Computed values

We ran DFT (r2SCAN) on cubic AgCTi₃ (Pm3̄m) and found that its Bader volume averaged over Ti sites is 10.7 Å³, its Bader volume averaged over Ag sites is 27.3 Å³ and its Bader volume averaged over C sites is 13.9 Å³. When Li2CaAt4 (C2/m) is calculated with r²SCAN+rVV10, the Bader volume averaged over Li sites is 4.4 Å³, the Bader volume averaged over Ca sites is 15.0 Å³ and the Bader volume averaged over At sites is 56.4 Å³. We ran r²SCAN+U on monoclinic CrMn₂Na₂O₆ (C2) and found that its Bader volume averaged over Na sites is 8.1 Å³, its Bader volume averaged over Mn sites is 7.4 Å³, its Bader volume averaged over Cr sites is 7.8 Å³ and its Bader volume averaged over O sites is 13.8 Å³. When orthorhombic C₁₁H₁₀Cl₂N₄OZn (Fdd2) is calculated with r²SCAN+rVV10, the Bader volume averaged over Zn sites is 12.1 Å³, the Bader volume averaged over C sites is 10.1 Å³, the Bader volume averaged over O sites is 15.7 Å³, the Bader volume averaged over N sites is 14.0 Å³, the Bader volume averaged over H sites is 5.7 Å³ and the Bader volume averaged over Cl sites is 34.6 Å³. We ran DFT (r2SCAN) on HfZrTi2P2 (I4mm) and found that its Bader volume averaged over Hf sites is 15.7 Å³, its Bader volume averaged over Zr sites is 15.0 Å³, its Bader volume averaged over Ti sites is 11.8 Å³ and its Bader volume averaged over P sites is 21.6 Å³. We ran DFT (r2SCAN) on rhombohedral CoRhTe₆ (R3̄) and found that its Bader volume averaged over Co sites is 12.4 Å³, its Bader volume averaged over Rh sites is 17.9 Å³ and its Bader volume averaged over Te sites is 27.2 Å³. When rhombohedral ordered Ba₀.₂₅Ca₀.₇₅Al₂ (R3m) is calculated with DFT (r2SCAN), the Bader volume averaged over Ba sites is 25.7 Å³, the Bader volume averaged over Ca sites is 14.9 Å³ and the Bader volume averaged over Al sites is 24.7 Å³. When monoclinic FeI₂ (C2/m) is calculated with r²SCAN+U+rVV10, the Bader volume averaged over Fe sites is 13.2 Å³ and the Bader volume averaged over I sites is 41.9 Å³. We ran r²SCAN+rVV10 on monoclinic Cl₄NaRbTl₂ (P2/m) and found that its Bader volume averaged over Rb sites is 26.2 Å³, its Bader volume averaged over Na sites is 10.4 Å³, its Bader volume averaged over Tl sites is 32.5 Å³ and its Bader volume averaged over Cl sites is 35.4 Å³. We ran DFT (r2SCAN) on tetragonal Dy₄O₇S₃Si₂ (I4₁/amd) and found that its Bader volume averaged over Dy sites is 14.0 Å³, its Bader volume averaged over Si sites is 2.7 Å³, its Bader volume averaged over O sites is 13.0 Å³ and its Bader volume averaged over S sites is 26.1 Å³. When La6PdTe2 (P-62m) is calculated with r²SCAN+rVV10, the Bader volume averaged over La sites is 28.9 Å³, the Bader volume averaged over Pd sites is 30.7 Å³ and the Bader volume averaged over Te sites is 37.7 Å³. When Na3Zn2PdO6 (C2/m) is calculated with DFT (r2SCAN), the Bader volume averaged over Na sites is 7.6 Å³, the Bader volume averaged over Zn sites is 8.8 Å³, the Bader volume averaged over Pd sites is 10.8 Å³ and the Bader volume averaged over O sites is 12.9 Å³. We ran r²SCAN+rVV10 on triclinic C₈H₇CoN₃O₂S₂ (P1̄) and found that its Bader volume averaged over Co sites is 9.8 Å³, its Bader volume averaged over C sites is 10.2 Å³, its Bader volume averaged over O sites is 12.5 Å³, its Bader volume averaged over N sites is 15.4 Å³, its Bader volume averaged over H sites is 6.1 Å³ and its Bader volume averaged over S sites is 27.8 Å³. We ran DFT (r2SCAN) on orthorhombic AlCuHfS₄ (Imma) and found that its Bader volume averaged over Cu sites is 14.1 Å³, its Bader volume averaged over Al sites is 4.8 Å³, its Bader volume averaged over Hf sites is 12.0 Å³ and its Bader volume averaged over S sites is 25.2 Å³. We ran DFT (r2SCAN) on orthorhombic CsF₄IO (Pnma) and found that its Bader volume averaged over Cs sites is 36.8 Å³, its Bader volume averaged over I sites is 14.1 Å³, its Bader volume averaged over O sites is 18.7 Å³ and its Bader volume averaged over F sites is 16.9 Å³. We ran r²SCAN+U on orthorhombic CeNaO₆Ti₂ (Pmn2₁) and found that its Bader volume averaged over Na sites is 8.0 Å³, its Bader volume averaged over Ce sites is 16.5 Å³, its Bader volume averaged over Ti sites is 6.7 Å³ and its Bader volume averaged over O sites is 12.7 Å³. When monoclinic AuNi₆Zn₂ (C2/m) is calculated with DFT (r2SCAN), the Bader volume averaged over Ni sites is 11.2 Å³, the Bader volume averaged over Au sites is 17.5 Å³ and the Bader volume averaged over Zn sites is 10.7 Å³. When Yb3Si5 (P-62m) is calculated with DFT (r2SCAN), the Bader volume averaged over Yb sites is 15.8 Å³ and the Bader volume averaged over Si sites is 22.1 Å³. When monoclinic LaN₃Ni (C2/m) is calculated with DFT (r2SCAN), the Bader volume averaged over La sites is 21.8 Å³, the Bader volume averaged over Ni sites is 15.4 Å³ and the Bader volume averaged over N sites is 14.2 Å³. When triclinic C₁₃H₁₄FeO₅ (P1̄) is calculated with r²SCAN+rVV10, the Bader volume averaged over Fe sites is 9.1 Å³, the Bader volume averaged over H sites is 6.5 Å³, the Bader volume averaged over C sites is 8.7 Å³ and the Bader volume averaged over O sites is 18.5 Å³. When YCuO3 (Pnma) is calculated with DFT (r2SCAN), the Bader volume averaged over Y sites is 11.9 Å³, the Bader volume averaged over Cu sites is 8.2 Å³ and the Bader volume averaged over O sites is 12.1 Å³. When rhombohedral O₁₂Rb₂U₃Zr (R3̄m) is calculated with DFT (r2SCAN), the Bader volume averaged over Rb sites is 32.6 Å³, the Bader volume averaged over U sites is 14.3 Å³, the Bader volume averaged over Zr sites is 10.1 Å³ and the Bader volume averaged over O sites is 17.5 Å³. We ran DFT (r2SCAN) on monoclinic C₃Cl₂La₃ (P2₁/c) and found that its Bader volume averaged over La sites is 22.3 Å³, its Bader volume averaged over C sites is 15.6 Å³ and its Bader volume averaged over Cl sites is 28.4 Å³. When orthorhombic P₁₀Zn₇ (Fdd2) is calculated with DFT (r2SCAN), the Bader volume averaged over Zn sites is 14.1 Å³ and the Bader volume averaged over P sites is 20.7 Å³.